DFT results

formula & space group & functional & remark & result \\
\hline
Fe (iron) & I4/mmm & EAM (force field) & doubtful & volume of the conventional unit cell (2 atoms) 24.48 Å³ \\
AlGaIn2P4 & Pmm2 & GFN1-xTB (tight binding) & - & volume of the conventional unit cell 191.2 Å³; number of atoms in the cell 8 \\
YCaSi2 & Amm2 & TPSS & - & volume of the conventional unit cell 179.0 Å³; number of atoms in the cell 8; volume per atom 22.38 Å³ \\
AlGa4P5 & R3m & GFN1-xTB (tight binding) & - & volume of the conventional unit cell (hexagonal axes) 668.0 Å³; number of formula units Z 3 \\
AuIn2Ag2 & Fmm2 & DFT-PBEsol & - & volume of the conventional unit cell (20 atoms) 387.5 Å³ \\
Zn6S5Se & P-4m2 & Stillinger-Weber (force field) & - & volume of the conventional unit cell (Z = 1) 244.0 Å³ \\
SnSr2BaO & P4/mmm & DFT-r2SCAN & - & volume of the conventional unit cell (5 atoms) 146.1 Å³ \\
ZnAuTi & P4mm & PET-OMat-S (machine-learned potential) & - & volume of the conventional unit cell 98.05 Å³; number of atoms in the cell 6 \\
Ga2NAs & C2/m & PET-MAD-S 1.6 (machine-learned potential) & - & volume of the conventional unit cell 268.6 Å³; number of atoms in the cell 16 \\
Zn3Mn3As4O16 & P2_1/c & r²SCAN+U & - & volume of the conventional unit cell (Z = 2) 667.2 Å³; volume per atom 12.83 Å³ \\
Cs2NiPdCl6 & P-3m1 & r²SCAN+U & - & volume of the conventional unit cell (20 atoms) 523.8 Å³; volume per atom 26.19 Å³ \\
Co2GaAl4 & Cmcm & DFT-r2SCAN & - & volume of the conventional unit cell 755.4 Å³; number of atoms in the cell 56; volume per atom 13.49 Å³ \\